Formula; Space group; Case; Method; Remark; Result
LaAgZn2; Cmcm; -; r²SCAN; -; "reflectance (450 nm) 54 %; reflectance (550 nm) 63 %; reflectance (633 nm) 63 %; reflectance (650 nm) 62 %"
Zr18.18Al18.18O63.64 glass (at.%); -; Al-site Ge, mean over sites; HSE; "this method failed its lab check; a learned potential made the glass"; effective correlation energy U (charge 0) -1.43 eV
orthorhombic TaZr2Mn; Immm, No. 71; -; HISS; -; lowest optical phonon at the zone centre (negative if imaginary) 51.60 cm⁻¹
monoclinic Ba2Y2O5; C2/m, No. 12; native Y interstitial; HSE; -; "transition level above valence band (+3/+2) 4.02 eV; transition level below conduction band (+3/+2) 0.33 eV"
monoclinic Ag3PuCl8; C2/m, No. 12; -; HSE; -; computed gap of one spin 3.38 eV
tetragonal Rb2PuTa2O7; I4/mmm, No. 139; -; r²SCAN+U; -; "states at the Fermi level per eV per atom of its element (Pu 6d) 0.039; states at the Fermi level per eV per atom of its element (Pu 5f) 3.22; states at the Fermi level per eV per atom of its element (Ta 5d) 0.32; states at the Fermi level per eV per atom of its element (O 2p) 0.024"
monoclinic SrAuAg; C2/m, No. 12; -; SevenNet-l3i5 (machine-learned potential); -; bulk modulus 49 GPa
monoclinic HfO2; -; O-site C paired with O-site F; HSE; at or just beyond a band edge in HSE06; "transition level above valence band (-1/-2) 5.80 eV; transition level below conduction band (-1/-2) -0.11 eV"
monoclinic KGdGe2O6; C2/c, No. 15; -; r²SCAN; -; "quadrupole coupling size (Gd) 448 MHz; highest NQR line (Gd) 225 MHz; field gradient Vzz (Ge) -9.19 ×10²¹ V/m²; field gradient's asymmetry (Ge) 0.18; quadrupole coupling size (Ge) 43.5 MHz; highest NQR line (Ge) 7.24 MHz"
PdNiCuGa; I-4m2; -; HSEsol; -; density of states within about 0.4 eV of the Fermi level 0.216 states/eV per atom
V5Ga4; I4/mmm; -; r²SCAN; -; "plasma frequency 1.90 eV; rms Fermi velocity 2.59 ×10⁵ m/s; resistivity times mean free path 37.2 ×10⁻¹⁶ Ω m²; lowest plasma frequency 1.71 eV; highest plasma frequency 1.98 eV; resistivity times mean free path along best axis 34.6 ×10⁻¹⁶ Ω m²"
rhombohedral Y4S3; R-3m, No. 166; -; r²SCAN+rVV10; -; "states at the Fermi level per eV per atom of its element (Y 4d) 0.54; states at the Fermi level per eV per atom of its element (S 3p) 0.045"